First-principles data

Y4Ga2O9 (#14), hydrogen at an interstitial site (H_i) by DD-RSH-CAM → (+1/−1) thermodynamic transition level above the valence band edge 4.77 eV, (+1/−1) thermodynamic transition level below the conduction band edge 2.12 eV
La2O2Te (#139), oxygen vacancy (VO) by r²SCAN with HSE06 band edges (remark: further charges may be stable) → (+2/+1) thermodynamic transition level above the valence band edge 0.94 eV, (+2/+1) thermodynamic transition level below the conduction band edge 1.84 eV, (+1/0) thermodynamic transition level above the valence band edge 2.06 eV, (+1/0) thermodynamic transition level below the conduction band edge 0.72 eV
MgO (Fm-3m), Al on Mg's site next to Ti on Mg's site by PBE0 → (+3/+2) thermodynamic transition level above the valence band edge 3.02 eV, (+2/+1) thermodynamic transition level above the valence band edge 4.94 eV, (+1/0) thermodynamic transition level above the valence band edge 6.80 eV
arsenopyrite-type RhP2 (#14), sulfur substitutional on phosphorus (SP), site 4e at 0.34 0.62 0.13 by r²SCAN with HSE06 band edges (remark: further charges may be stable) → (+1/0) thermodynamic transition level above the valence band edge 0.78 eV, (+1/0) thermodynamic transition level below the conduction band edge 0.04 eV
CaAl2Si2-type BaCd2As2 (P-3m1), As vacancy by r²SCAN+rVV10 with HSE06 band edges (remark: further charges may be stable) → (+1/0) thermodynamic transition level above the valence band edge 0.98 eV, (+1/0) thermodynamic transition level below the conduction band edge 0.01 eV
BaTeS3 (#62), tellurium vacancy (VTe) by r²SCAN+rVV10 with HSE06 band edges → (−2/−4) thermodynamic transition level above the valence band edge 2.12 eV, (−2/−4) thermodynamic transition level below the conduction band edge 0.56 eV
Ba2ScSbO6 (Fm-3m), Si on Sb's site by HSE06 hybrid DFT → (0/−1) thermodynamic transition level above the valence band edge 1.12 eV, (0/−1) thermodynamic transition level below the conduction band edge 4.23 eV
Lu2Ti4O11 (#15), nitrogen substitutional on oxygen (NO), site 4e at 0 0.68 0.25 by HSE06 hybrid DFT (remark: further charges may be stable) → (+3/+2) thermodynamic transition level above the valence band edge 1.49 eV, (+3/+2) thermodynamic transition level below the conduction band edge 3.32 eV, (+2/+1) thermodynamic transition level above the valence band edge 1.87 eV, (+2/+1) thermodynamic transition level below the conduction band edge 2.94 eV, (+1/−1) thermodynamic transition level above the valence band edge 1.88 eV, (+1/−1) thermodynamic transition level below the conduction band edge 2.92 eV
Al2Sn(BO3)2F2 (#141), boron vacancy (VB) by DD-RSH-CAM → (−2/−3) thermodynamic transition level above the valence band edge 4.79 eV, (−2/−3) thermodynamic transition level below the conduction band edge 2.58 eV
leiteite ZnAs2O4, oxygen vacancy (VO), site 4e at 0.5 0.24 0.69 by DD-RSH-CAM → (+2/0) thermodynamic transition level above the valence band edge 2.92 eV, (+2/0) thermodynamic transition level below the conduction band edge 3.09 eV, (0/−2) thermodynamic transition level above the valence band edge 4.72 eV, (0/−2) thermodynamic transition level below the conduction band edge 1.29 eV
Bi2Se3 (#12), selenium vacancy (VSe), site 4i at 0.43 0 0.14 by r²SCAN+rVV10 with HSE06 band edges (remark: further charges may be stable) → (+2/0) thermodynamic transition level above the valence band edge 0.75 eV, (+2/0) thermodynamic transition level below the conduction band edge 0.09 eV
bridgmanite (MgSiO3), lithium substitutional on magnesium (LiMg) by HSE06 hybrid DFT (remark: further charges may be stable) → (+1/0) thermodynamic transition level above the valence band edge 0.34 eV, (+1/0) thermodynamic transition level below the conduction band edge 7.59 eV, (0/−1) thermodynamic transition level above the valence band edge 0.68 eV, (0/−1) thermodynamic transition level below the conduction band edge 7.25 eV
wurtzite AlSb (#186), magnesium substitutional on aluminum (MgAl) by DD-RSH-CAM → (0/−1) thermodynamic transition level above the valence band edge 0.05 eV, (0/−1) thermodynamic transition level below the conduction band edge 1.64 eV
diamond cubic Si (Fd-3m), Se on Si's site next to interstitial Cl by r2SCAN meta-GGA → (+1/0) thermodynamic transition level above the valence band edge 0.73 eV
C (#227), chlorine at an interstitial site (Cl_i) by HSE06 hybrid DFT → (+1/0) thermodynamic transition level above the valence band edge 2.02 eV, (+1/0) thermodynamic transition level below the conduction band edge 3.29 eV, (0/−1) thermodynamic transition level above the valence band edge 3.02 eV, (0/−1) thermodynamic transition level below the conduction band edge 2.28 eV
Ba3Y2O6 (#139), potassium substitutional on barium (KBa), site 4e at 0 0 0.18 by r²SCAN with HSE06 band edges → (0/−1) thermodynamic transition level above the valence band edge 0.63 eV, (0/−1) thermodynamic transition level below the conduction band edge 3.36 eV